* Al₃AuCo (No. 156): EAM (force field) unit cell volume 84.69 Å³, number of formula units Z 1